Computed values

Nb(110) on BeO(11−20) (wurtzite structure) by r2SCAN+rVV10 => interface distance d$_{int}$ 2.12 Å
W(110) on AlF3(11−20) (rhombohedral trifluoride structure) by r2SCAN+rVV10 => interface distance d$_{int}$ 2.04 Å